Formula  Symmetry  System  Theory  Remark  Result
Zr₂Pt₂GaSb  I-42d  evaluated at temperature T = 300 K  r2SCAN  -  lattice thermal conductivity along the a axis 12 W/(m K); κ_ph ∥ b 12 W/(m K); κ_L,c 12 W/(m K)
CsHoZnSe₃  Cmcm  evaluated at temperature T = 600 K  r2SCAN+rVV10  -  lattice thermal conductivity along the a axis 1.2 W/(m K); κ_ph ∥ b 0.35 W/(m K); κ_L,c 0.74 W/(m K)
CdIn₄As₄S  R3m  evaluated at temperature T = 300 K  r2SCAN+rVV10  -  lattice thermal conductivity 14 W/(m K); lattice thermal conductivity κ_pure of isotopically pure material 15 W/(m K); phonon thermal conductivity for a grain size of 100 nm 5.3 W/(m K); lattice contribution to the thermal diffusivity 10 mm²/s; C_V 1.42 MJ/(m³ K); heat-capacity-weighted anharmonic linewidth-to-frequency ratio in percent 1.0
AgMnCrS₄  Imma  evaluated at temperature T = 300 K  r2SCAN  metallic, and in good metals electrons carry most of the heat; the lattice part leaves out scattering by electrons, so may be too high  lattice thermal conductivity along the a axis 5.1 W/(m K); κ_ph ∥ b 6.2 W/(m K); κ_L,c 5.7 W/(m K)